First-principles data

[rev-vdW-DF2] Sn2SeTe [R-3m]: volume of the unit cell (hexagonal axes, 12 atoms) = 355.9 Å³
[MS2] hexagonal SmPd2Al3 [P6/mmm, #191]: volume of the unit cell = 105.5 Å³, number of formula units Z = 1
[PBEsol] antifluorite Li2Se: volume of the unit cell (12 atoms) = 210.4 Å³
[PET-OMat-S (machine-learned potential)] rhombohedral Ga6BP6Sb [R3m, #160]: volume of the unit cell (hexagonal axes, Z = 3) = 865.4 Å³